Simulation summary

At the LDA level, the (110) surface plane of CCr2NNb2 (P4mm) (8.5-Å-thick slab) (remark: doubtful) shows a surface energy per unit area of 2.3 J/m2.